First-principles data

CdGaAsS (Pmm2, no. 25), carriers: holes; HSE06 with spin-orbit coupling where it matters, averaged at 300 K, over all directions; mean hole mass in HSE06: 0.27 mₑ
MgZnBe2Te4 (Pc, no. 7), carriers: holes; HSE06 with spin-orbit coupling where it matters, averaged at 300 K, over all directions; mean hole mass in HSE06: 0.52 mₑ